DFT results

Task: estimate the LDA result for Bi2Sc3S in Immm.
Answer: softest optical mode frequency at q = 0 (negative if unstable) 50.28 1/cm